Computed values

| formula | symmetry | system | method | result |
|---|---|---|---|---|
| K2CdPb | Cmcm | (001) surface, ending in K2Pb over Cd, from the bulk band edges | r²SCAN | E_vac − E_VBM 2.80 eV |
| Bi2 O2 Te1 | P-3m1, trigonal | - | r²SCAN | elastic shear modulus 38 GPa; tensile modulus 100 GPa |
| K1 N2 P1 | I-42d, tetragonal | - | r²SCAN | average electron effective mass 1.30 m0 |
| MgZn2Te3 | Cmc21 | - | PBEsol | highest zone-center phonon frequency of the computed cell 247.8 cm-1; enthalpy of mixing ΔH_mix from the P63mc end members ZnTe and MgTe 9.794 meV per atom |